Computed values

Hf₂ZrC₃ (I4/mmm), (110) surface, 9.3 Å thin film | LDA (remark: doubtful: it includes the strain energy of another functional's geometry) | surface energy 2.09 J m-2
R3̄m Bi₂Se₃(0001) grown on Fm3̄m KI(100) | r²SCAN+rVV10 with HSE06 band edges | valence-band offset (Bi₂Se₃ minus KI) 0.24 eV